Computed values

## antiperovskite Na3OI
r²SCAN results
volume of the unit cell (Z = 1): 101.7 Å³

## Ni2Pt2GeSi3 in Pm
GGA-PBEsol results
volume of the unit cell: 219.8 Å³
number of formula units Z: 2
volume per atom: 13.74 Å³

## Tl2ZnBr4 in P212121
r²SCAN+rVV10 results
volume of the unit cell (28 atoms): 903.3 Å³

## Sr6ZrO8 in Fm-3m
vdW-DF3-opt2 results
volume of the unit cell: 1035 Å³
number of atoms in the cell: 60
volume per atom: 17.26 Å³

## GaAl2As3 in I-4m2
GGA-PBE results
volume of the unit cell: 284.7 Å³
number of atoms in the cell: 12
volume per atom: 23.72 Å³

## Mg2ScCr3S8 in R-3m
r²SCAN results
volume of the unit cell (hexagonal axes): 819.8 Å³
number of atoms in the cell: 42

## Cu4ZnHgSn2Se4Te4 in Amm2
PET-OMat-S (machine-learned potential) results
volume of the unit cell: 878.2 Å³
number of formula units Z: 2

## WGe2 in I4/mmm
GGA-PBE results
volume of the unit cell: 92.52 Å³
number of atoms in the cell: 6

## Ti6O in P-31m
r²SCAN results
volume of the unit cell (Z = 1): 106.6 Å³
volume per atom: 15.23 Å³

## MgIr4Al3 in Im-3m
r²SCAN results
volume of the unit cell (Z = 2): 217.6 Å³

## Y3PdAl3Si2 in P-62m
r²SCAN results
volume of the unit cell (Z = 1): 174.5 Å³

## Ba2AuSi in R3m
GGA-PBEsol results
volume of the unit cell (hexagonal axes, 12 atoms): 447.0 Å³
volume per atom: 37.25 Å³

## TiWCP in R3m
PET-MAD-S 1.6 (machine-learned potential) results
volume of the unit cell (hexagonal axes, 12 atoms): 152.3 Å³

## Ca3HgO in Pm-3m
GGA-PBEsol results
volume of the unit cell: 109.4 Å³
number of formula units Z: 1
volume per atom: 21.88 Å³

## Zr3AuN in Pm-3m
r²SCAN results
volume of the unit cell: 87.85 Å³
number of atoms in the cell: 5

## RbK2H2F in I4/mmm
optB88-vdW results
volume of the unit cell (Z = 2): 264.0 Å³

## Ge2Bi2Se5 in R3m
rVV10 results
volume of the unit cell (hexagonal axes): 757.5 Å³
number of formula units Z: 3

## MoN in Pnma
r²SCAN results
volume of the unit cell: 80.84 Å³
number of atoms in the cell: 8
volume per atom: 10.10 Å³

## Ca2Ru2Ga in Immm
r²SCAN results
volume of the unit cell: 207.3 Å³
number of atoms in the cell: 10

## BaYAuTe2Se in Cmcm
r²SCAN+rVV10 results
volume of the unit cell (24 atoms): 710.4 Å³
volume per atom: 29.60 Å³

## ZrSiC2 in P63mc
GGA-PBE results
volume of the unit cell: 108.3 Å³
number of formula units Z: 2
volume per atom: 13.54 Å³

## Ta2MoS2Se4 in P3m1
vdW-DF-cx results
volume of the unit cell (Z = 1): 188.5 Å³

## CsVWO6 in P21/m
r²SCAN results
volume of the unit cell (18 atoms): 283.9 Å³

## K2NiF4-type Ca2SiO4 in I4/mmm
TM results
volume of the unit cell (14 atoms): 149.5 Å³